Mg4Pt2GaSi [P-6m2] by HSE06 → average DOS within approximately ±0.2 eV of the Fermi level 0.130 states/eV per atom
Hf3Zr3PtNi [R3, no. 146] by HSE12s+SOC → average DOS within approximately ±0.2 eV of the Fermi level 0.886 states/eV per atom
AgCuSn [P-6m2, no. 187] by PBEsol → average DOS within approximately ±0.2 eV of the Fermi level 0.278 states/eV per atom, mean Fermi speed 9.538 10⁵ m/s, elastic constant C11 131.3 GPa, elastic constant C12 112.0 GPa, elastic constant C13 60.81 GPa, elastic constant C33 120.6 GPa
PtPd5 [P-6m2], on the lattice of PtAg5 by r2SCAN → average DOS within approximately ±0.2 eV of the Fermi level 2.507 states/eV per atom, ħω_p (directional average) 5.491 eV, Drude ħω_p (ab-plane component) 5.881 eV, intraband plasma energy for polarisation parallel to the c axis 4.612 eV, (ρλ)_avg over directions 5.300 10⁻¹⁶ Ω m², resistivity–mean free path product in the basal plane 4.371 10⁻¹⁶ Ω m²
Ba4Zn [I4/m, no. 87] by r²SCAN+SOC → average DOS within approximately ±0.2 eV of the Fermi level 1.142 states/eV per atom
La2NiO4 [I4/mmm], +2% biaxial strain in the (001) plane by LDA → average DOS within approximately ±0.2 eV of the Fermi level 0.231 states/eV per atom, electron spin polarization in an energy window around EF -7.91 %, maximum local spin moment 0.736 μB [measured: unstrained La2NiO4 (phase not stated): ordered moment 1.68 μB (for Ni, neutron diffraction)]
FeV2TeSe5 [Cm, no. 8], fixed FeV2TeS5 cell by rVV10 → average DOS within approximately ±0.2 eV of the Fermi level 0.554 states/eV per atom, electron spin polarization in an energy window around EF -40.98 %, maximum local spin moment 2.056 μB
Ca2AgAuAs2 [P-6m2, no. 187] by LDA → average DOS within approximately ±0.2 eV of the Fermi level 0.032 states/eV per atom
ZnZr2Sn [I4/mmm] by r2SCAN → average DOS within approximately ±0.2 eV of the Fermi level 0.578 states/eV per atom, mean Fermi speed 4.806 10⁵ m/s, ħω_p (directional average) 4.510 eV, Drude ħω_p (ab-plane component) 4.888 eV, intraband plasma energy for polarisation parallel to the c axis 3.637 eV, (ρλ)_avg over directions 13.10 10⁻¹⁶ Ω m²
Pd8Ag [I4/mmm], +3.6% biaxial strain in the (001) plane by PBEsol → average DOS within approximately ±0.2 eV of the Fermi level 1.792 states/eV per atom, energy difference ΔE with respect to the unstrained lattice 13.25 meV/atom, average in-plane stress (tensile positive) 3.400 GPa
SrNi4In2 [I4/mcm, no. 140], (101) surface, 13.8 Å thick by PBEsol → average DOS within approximately ±0.2 eV of the Fermi level 0.861 states/eV per atom
Ti6PtSn2 [P-62m, no. 189] by r²SCAN+SOC → average DOS within approximately ±0.2 eV of the Fermi level 0.878 states/eV per atom
CoMo2Si2 [C2/m, no. 12], fixed CoTi2Si2 cell by r2SCAN → average DOS within approximately ±0.2 eV of the Fermi level 0.790 states/eV per atom
WMoRu5Ir [Amm2, no. 38] by HSE06 → average DOS within approximately ±0.2 eV of the Fermi level 0.604 states/eV per atom
Ag4SnSb [P4/mmm, no. 123] by LDA → average DOS within approximately ±0.2 eV of the Fermi level 0.354 states/eV per atom
V2AlC MAX phase, ε_biax = -1.5% in the (10-10) plane, all other strains zero by HSE06 → average DOS within approximately ±0.2 eV of the Fermi level 0.407 states/eV per atom, energy difference ΔE with respect to the unstrained lattice 8.281 meV/atom, average in-plane stress (tensile positive) -7.868 GPa
Pd4Cu3 [R3, no. 146] by PBEsol+SOC → average DOS within approximately ±0.2 eV of the Fermi level 0.852 states/eV per atom
PuRu [Pm-3m, no. 221], uniaxially strained by +2.4% along [110], zero transverse strain by r2SCAN (remark: doubtful) → average DOS within approximately ±0.2 eV of the Fermi level 1.626 states/eV per atom, mean Fermi speed 2.144 10⁵ m/s, electron spin polarization in an energy window around EF 66.95 %, maximum local spin moment 4.662 μB, energy difference ΔE with respect to the unstrained lattice 5.361 meV/atom, uniaxial stress (tension positive) 3.515 GPa
ZrZn2Sb [I-4m2, no. 119] by PBEsol → average DOS within approximately ±0.2 eV of the Fermi level 0.361 states/eV per atom, mean Fermi speed 5.346 10⁵ m/s, G_VRH 66.40 GPa, Young's modulus (Voigt–Reuss–Hill average) 164.4 GPa, elastic constant C11 161.1 GPa, elastic constant C12 96.50 GPa
TaRh2 [Cmcm, no. 63], ε_biax = -3.6% in the (010) plane, all other strains zero by PBEsol → average DOS within approximately ±0.2 eV of the Fermi level 0.633 states/eV per atom, energy difference ΔE with respect to the unstrained lattice 82.02 meV/atom, average in-plane stress (tensile positive) -27.07 GPa
Cr3Ga [Fm-3m, no. 225] by r2SCAN → average DOS within approximately ±0.2 eV of the Fermi level 0.197 states/eV per atom, mean Fermi speed 2.932 10⁵ m/s, electron spin polarization in an energy window around EF -67.63 %, maximum local spin moment 2.869 μB
BaScCoO6 [P312] by r2SCAN → average DOS within approximately ±0.2 eV of the Fermi level 0.537 states/eV per atom, electron spin polarization in an energy window around EF -100 %, maximum local spin moment 1.582 μB
Ti4VIn3 [I4/mmm, no. 139] by PBEsol+SOC → average DOS within approximately ±0.2 eV of the Fermi level 0.635 states/eV per atom
HfZnCuAl [F-43m] by MS0 (remark: doubtful) → average DOS within approximately ±0.2 eV of the Fermi level 0.275 states/eV per atom, mean Fermi speed 5.503 10⁵ m/s
Cd9Li [Pmmm, no. 47] by r2SCAN → average DOS within approximately ±0.2 eV of the Fermi level 0.315 states/eV per atom
BaAuCu2 [R-3m, no. 166] by HISS → average DOS within approximately ±0.2 eV of the Fermi level 0.371 states/eV per atom, mean Fermi speed 6.835 10⁵ m/s
Pt3Si2 [P-3m1, no. 164] by PBEsol → average DOS within approximately ±0.2 eV of the Fermi level 0.378 states/eV per atom, ħω_p (directional average) 7.178 eV, Drude ħω_p (ab-plane component) 7.667 eV, intraband plasma energy for polarisation parallel to the c axis 6.083 eV, (ρλ)_avg over directions 8.920 10⁻¹⁶ Ω m², resistivity–mean free path product in the basal plane 7.846 10⁻¹⁶ Ω m²
GaSe [I4/mmm, no. 139] by PBEsol → average DOS within approximately ±0.2 eV of the Fermi level 0.217 states/eV per atom, mean Fermi speed 4.521 10⁵ m/s
Y2Co4In3 [P-3m1, no. 164] by r2SCAN → average DOS within approximately ±0.2 eV of the Fermi level 0.784 states/eV per atom, electron spin polarization in an energy window around EF -33.47 %, maximum local spin moment 1.346 μB
V6CrRu [Cmmm, no. 65] by HSE06 → average DOS within approximately ±0.2 eV of the Fermi level 0.688 states/eV per atom
Sc2IrCo [P4/mmm, no. 123] by PBEsol → average DOS within approximately ±0.2 eV of the Fermi level 0.375 states/eV per atom, mean Fermi speed 4.843 10⁵ m/s, electron spin polarization in an energy window around EF 38.30 %, maximum local spin moment 0.415 μB, orbital moment m_orb of the most strongly magnetic element 0.012 μB
Sc3Sb2Se [P-3m1, no. 164], fixed Y3Sb2Se cell by SCAN → average DOS within approximately ±0.2 eV of the Fermi level 0.478 states/eV per atom